Within r2SCAN meta-GGA, PtCu4Ag2 (Imm2) (+1.2% uniaxial strain parallel to [100]) is found to have a distance from Ag to its farthest first-shell neighbor of 2.957 Å and an average Poisson strain of -0.480 %.